{"compound": "Im-3m tantalum(100)/Fm-3m cadmium fluoride (111) interface, coincidence cell 3", "method": "r2SCAN+rVV10", "minimum interfacial distance [Å]": 2.13, "interface dipole barrier [eV]": -0.500}
{"compound": "P-4m2 AlInAs2(001) [zincblende (100)]/I-42d magnesium silicon arsenide (001) interface, coincidence cell 2", "method": "r2SCAN+rVV10", "minimum distance across the interface [Å]": 2.37}
{"compound": "P4/mmm NbIr(101)/Pnma tin selenide (100) interface", "method": "r2SCAN+rVV10", "minimum interfacial distance [Å]": 2.64, "interface dipole barrier [eV]": 0.47}
{"compound": "Fm-3m NbN(100) on R-3m RbSmSe2(10-14)", "method": "r2SCAN+rVV10", "minimum interfacial distance [Å]": 2.41, "interface dipole barrier [eV]": 0.0906}
{"compound": "Cmcm ScGe2(001) on F-43m GaN(110)", "method": "r2SCAN+rVV10", "minimum interfacial distance [Å]": 1.95, "interface dipole barrier [eV]": -0.163}
{"compound": "P6_3/mmc ruthenium(0001)/P4_2/nmc hafnium oxide (101) interface", "method": "r2SCAN+rVV10", "minimum interfacial distance [Å]": 2.12, "interface dipole barrier [eV]": 0.588}
{"compound": "Fm-3m platinum(111)/P6/mmm lithium nitride (11-20) interface, coincidence cell 3", "method": "r2SCAN+rVV10", "minimum interfacial distance [Å]": 2.10, "interface dipole barrier [eV]": 2.26}
{"compound": "I4/mmm zirconium dihydride (101)/P2_1/m hafnium trisulfide (001) interface", "method": "r2SCAN+rVV10", "minimum interfacial distance [Å]": 2.39, "interface dipole barrier [eV]": -1.07}
{"compound": "I4/mmm indium(101)/Cmc2_1 disilicon dinitride oxide (010) interface", "method": "r2SCAN+rVV10", "minimum interfacial distance [Å]": 2.18, "interface dipole barrier [eV]": -1.45}
{"compound": "Fm-3m nickel(100)/R3c lithium niobate (11-20) interface", "method": "r2SCAN+rVV10", "minimum interfacial distance [Å]": 1.89}
{"compound": "Fdd2 Sr3P4(100)/I4/mmm Ba2ZrO4(001) interface", "method": "r2SCAN+rVV10", "minimum interfacial distance [Å]": 1.67}